Simulation summary

When amorphous germanium-silicon-sulfur (14 at.% Ge, 36 at.% Si and 50 at.% S) is calculated with r2SCAN+rVV10 (remark: a learned potential made the glass), the density is 2.39 g/cm³.